DFT results

Crystal  Space group  Method  Result
orthorhombic zirconium triselenide  Cmcm  r2SCAN+rVV10 and r2SCAN  electron Frohlich coupling 0.457; electron polaron binding 13 meV; electron polaron mass 0.39 m_e; mean longitudinal polar phonon 27 meV
NH4CaBr3  P21  r2SCAN+rVV10  energy above hull 0.0 meV/atom; cohesive energy 3.48 eV/atom; density 3.05 g/cm³
orthorhombic Sc6RuIn5  Cmmm  r2SCAN  reflectance (450 nm) 51 %; reflectance (550 nm) 50 %; reflectance (633 nm) 53 %; reflectance (650 nm) 54 %
monoclinic Na4ThSe4  C2/m  r2SCAN+rVV10 shifted to the HSE06 gap  refractive index at long wavelengths 2.12; electronic permittivity 4.51; refractive index at 589 nm 2.26; birefringence at long wavelengths 0.093; birefringence at 589 nm 0.112; Abbe number 10
orthorhombic iridium(III) sulfide  Pbcn  PBEsol  lattice constant a 8.425 Å; lattice constant b 5.995 Å; lattice constant c 6.118 Å
trigonal Sn4S4Se3Te  P3m1  r2SCAN+D3(BJ)  lattice constant a 3.768 Å; lattice constant c 24.72 Å; density 5.287 g/cm³; mean distance to the nearest neighbour 2.659 Å; mean distance from Sn to its 6 nearest neighbours 2.674 Å
cubic In4As3P  P-43m  r2SCAN  band gap at 300 K in r2SCAN+rVV10 0.25 eV
InAlS2  C2/c  r2SCAN+rVV10  energy above hull 62 meV/atom; cohesive energy 4.08 eV/atom; density 3.60 g/cm³